First-principles data

DFT-r2SCAN run on K2Ca(SO4)2·H2O in P21/m finished: E_hull = 0.0 meV/atom, crystal binding energy relative to isolated atoms = 4.49 eV per atom, crystal density = 2.60 g/cc [measured: density = 2.6 g/cm³ (syngenite, printed as specific gravity)]
r²SCAN+U run on CuTi(PO4)2 in P21/m finished: E_hull = 24 meV/atom, crystal density = 3.57 g/cc
DFT-r2SCAN run on potassium beryllium vanadium selenide KBeVSe3 in Cmcm finished: E_hull = 16 meV/atom, crystal binding energy relative to isolated atoms = 3.92 eV per atom, crystal density = 4.11 g/cc
r²SCAN+U run on sodium plutonium tin chloride NaPuSn2Cl8 in P-1 finished: E_hull = 41 meV/atom, crystal density = 3.63 g/cc